{"formula": "BaMg12", "sg": "I4/mmm", "xc": "DFT-r2SCAN", "ΔE_hull [meV/atom]": 10, "E_coh [eV atom⁻¹]": 1.78, "Fermi-level density of states [per eV per atom]": 0.38, "bare Sommerfeld coefficient [mJ/(mol K²)]": 11.6, "mass density [g/cc]": 2.15}
{"formula": "ScAlN2", "sg": "Pmmm", "xc": "PET-OMAD-S (machine-learned potential)", "minimum optical phonon frequency ω_min at the Γ point (imaginary modes negative) [cm⁻¹]": 159.3, "directionally averaged linear coefficient of thermal expansion (CTE) at 300 K [ppm/K]": 9.448, "Grüneisen coefficient at a temperature of 300 K": 2.030, "C_p(300 K) [J/(mol K)]": 73.92, "entropy at 298.15 K [J/(mol K)]": 58.20}
{"formula": "Ti6Ga2As", "sg": "P-62m", "case": "(10-10) surface, 12.1 Å film", "xc": "PBEsol+DMFT", "γ [mJ/(mol K²)]": 32.112}
{"formula": "Hf3Ta2Co2", "sg": "#12", "case": "P = 8 GPa", "xc": "PBEsol+DMFT", "γ [mJ/(mol K²)]": 14.903}